r2SCAN+SOC gives Li₃YSe₃ (space group R-3, no. 148) a valence-band spin-orbit splitting Δ_SO of 0.40 eV, a SOC-induced valence-band spin splitting of 0.00 meV, a spin-splitting parameter α of the valence band of 0.00 eV Å, a conduction-band spin splitting of 0.00 meV and a CB spin-splitting coefficient α of 0.00 eV Å.